Simulation summary

We ran HSE06 + SOC on Hg₀.₀₆₂₅Zn₀.₉₃₇₅S₀.₈₇₅Se₀.₁₂₅/ZnS, strained to ZnS₀.₉₃₇₅Se₀.₀₆₂₅ (001) and found that its CBO (ZnS relative to Hg₀.₀₆₂₅Zn₀.₉₃₇₅S₀.₈₇₅Se₀.₁₂₅) is 0.274 eV, its VBO (Hg₀.₀₆₂₅Zn₀.₉₃₇₅S₀.₈₇₅Se₀.₁₂₅ relative to ZnS) is 0.237 eV, its calculated E_g(Hg₀.₀₆₂₅Zn₀.₉₃₇₅S₀.₈₇₅Se₀.₁₂₅) is 2.85 eV and its calculated E_g(ZnS) is 3.36 eV.

We ran HSE06 + SOC on GaAs₁₋ₓPₓ (x = 0.125)/AlAs₁₋ₓPₓ (x = 0.25), strained to GaAs₀.₈₇₅P₀.₁₂₅ (001) and found that its CBO (AlAs₀.₇₅P₀.₂₅ relative to GaAs₀.₈₇₅P₀.₁₂₅) is -0.128 eV, its VBO (GaAs₀.₈₇₅P₀.₁₂₅ relative to AlAs₀.₇₅P₀.₂₅) is 0.647 eV, its calculated E_g(GaAs₀.₈₇₅P₀.₁₂₅) is 1.466 eV and its calculated E_g(AlAs₀.₇₅P₀.₂₅) is 1.985 eV.

We ran HSE06 + SOC on Hg₀.₃₇₅Zn₀.₀₆₂₅Cd₀.₅₆₂₅Te/MgTe, strained to CdTe (001) and found that its CBO (MgTe relative to Hg₀.₃₇₅Zn₀.₀₆₂₅Cd₀.₅₆₂₅Te) is 1.46 eV, its VBO (Hg₀.₃₇₅Zn₀.₀₆₂₅Cd₀.₅₆₂₅Te relative to MgTe) is 0.858 eV, its calculated E_g(Hg₀.₃₇₅Zn₀.₀₆₂₅Cd₀.₅₆₂₅Te) is 0.619 eV and its calculated E_g(MgTe) is 2.93 eV.

We ran HSE06 + SOC on InₓGa₁₋ₓP (x = 0.5)/GaAs₁₋ₓPₓ (x = 0.375), strained to GaAs (001) and found that its CBO (GaAs₀.₆₂₅P₀.₃₇₅ relative to In₀.₅Ga₀.₅P) is 0.021 eV, its VBO (In₀.₅Ga₀.₅P relative to GaAs₀.₆₂₅P₀.₃₇₅) is -0.356 eV, its calculated E_g(In₀.₅Ga₀.₅P) is 1.940 eV and its calculated E_g(GaAs₀.₆₂₅P₀.₃₇₅) is 1.605 eV.

We ran HSE06 + SOC on GaAs₁₋ₓSbₓ (x = 0.0625)/AlₓGa₁₋ₓAs (x = 0.1875), strained to Al₀.₇₅Ga₀.₂₅As (001) and found that its CBO (Al₀.₁₈₇₅Ga₀.₈₁₂₅As relative to GaAs₀.₉₃₇₅Sb₀.₀₆₂₅) is 0.181 eV, its VBO (GaAs₀.₉₃₇₅Sb₀.₀₆₂₅ relative to Al₀.₁₈₇₅Ga₀.₈₁₂₅As) is 0.210 eV, its calculated E_g(GaAs₀.₉₃₇₅Sb₀.₀₆₂₅) is 1.122 eV and its calculated E_g(Al₀.₁₈₇₅Ga₀.₈₁₂₅As) is 1.513 eV.

When In₀.₄₃₇₅Al₀.₅₆₂₅As₀.₇₅Sb₀.₂₅/In₀.₃₁₂₅Al₀.₃₁₂₅Ga₀.₃₇₅As, strained to InP (001) is calculated with HSE06 + SOC, the CBO (In₀.₃₁₂₅Al₀.₃₁₂₅Ga₀.₃₇₅As relative to In₀.₄₃₇₅Al₀.₅₆₂₅As₀.₇₅Sb₀.₂₅) is -0.263 eV, the VBO (In₀.₄₃₇₅Al₀.₅₆₂₅As₀.₇₅Sb₀.₂₅ relative to In₀.₃₁₂₅Al₀.₃₁₂₅Ga₀.₃₇₅As) is 0.123 eV, the calculated E_g(In₀.₄₃₇₅Al₀.₅₆₂₅As₀.₇₅Sb₀.₂₅) is 1.247 eV and the calculated E_g(In₀.₃₁₂₅Al₀.₃₁₂₅Ga₀.₃₇₅As) is 1.107 eV.

When GaP/AlP, strained to GaP (001) is calculated with HSE06 + SOC, the CBO (AlP relative to GaP) is -0.613 eV, the VBO (GaP relative to AlP) is 0.599 eV, the calculated E_g(GaP) is 2.22 eV and the calculated E_g(AlP) is 2.20 eV. When the interface of AlP with GaP (zincblende) is measured, the valence band offset is 0.55 eV (GaP's edge is the higher).

We ran HSE06 + SOC on ZnₓCd₁₋ₓSe (x = 0.3125)/Zn₀.₂₅Cd₀.₄₃₇₅Mg₀.₃₁₂₅S₀.₁₈₇₅Se₀.₈₁₂₅, strained to InP (001) and found that its CBO (Zn₀.₂₅Cd₀.₄₃₇₅Mg₀.₃₁₂₅S₀.₁₈₇₅Se₀.₈₁₂₅ relative to Zn₀.₃₁₂₅Cd₀.₆₈₇₅Se) is 0.341 eV, its VBO (Zn₀.₃₁₂₅Cd₀.₆₈₇₅Se relative to Zn₀.₂₅Cd₀.₄₃₇₅Mg₀.₃₁₂₅S₀.₁₈₇₅Se₀.₈₁₂₅) is 0.357 eV, its calculated E_g(Zn₀.₃₁₂₅Cd₀.₆₈₇₅Se) is 1.56 eV and its calculated E_g(Zn₀.₂₅Cd₀.₄₃₇₅Mg₀.₃₁₂₅S₀.₁₈₇₅Se₀.₈₁₂₅) is 2.25 eV.